Calculated properties

We ran r2SCAN meta-GGA on W2MoPt (P21/m) and found that its cell volume V (16 atoms) is 249.4 Å³. When CoLa$_{2}$MnSi$_{2}$ (No. 115) is calculated with GGA-PBEsol, the unit cell volume is 115.6 Å³ and the number of atoms in the cell is 6. We ran r2SCAN+rVV10 on Na2Ga3Sb3 (Pnma) and found that its cell volume V (Z = 4) is 827.5 Å³. We ran r2SCAN+rVV10 on monoclinic Cu2SiS3 (Cc) and found that its unit-cell volume (Z = 4) is 413.3 Å³.